Nb2Ni in I4/mcm by PET-OMat-S (machine-learned potential) => single-crystal elastic constant C44 59.10 GPa, Poisson's ratio (Voigt–Reuss–Hill average) 0.358, speed of sound (longitudinal, polycrystalline) 5.548 km s⁻¹, shear sound speed (polycrystalline) 2.609 km s⁻¹, elastic-constant Debye temperature TD 348.5 K
Y6NbS12 in R-3 by MACE-MPA-0 (machine-learned potential) => single-crystal elastic constant C44 17.55 GPa, Poisson's ratio (Voigt–Reuss–Hill average) 0.374, speed of sound (longitudinal, polycrystalline) 4.604 km s⁻¹, shear sound speed (polycrystalline) 2.062 km s⁻¹, elastic-constant Debye temperature TD 241.6 K
Fe5Ni3 in R32 by PET-OMat-S (machine-learned potential) => single-crystal elastic constant C44 75.49 GPa, Poisson's ratio (Voigt–Reuss–Hill average) 0.390, speed of sound (longitudinal, polycrystalline) 5.321 km s⁻¹, shear sound speed (polycrystalline) 2.260 km s⁻¹, elastic-constant Debye temperature TD 336.2 K
Pb2CdS2Se in P-3m1 by PET-OMat-S (machine-learned potential) => single-crystal elastic constant C44 23.59 GPa, Poisson's ratio (Voigt–Reuss–Hill average) 0.345, speed of sound (longitudinal, polycrystalline) 3.319 km s⁻¹, shear sound speed (polycrystalline) 1.616 km s⁻¹, elastic-constant Debye temperature TD 183.0 K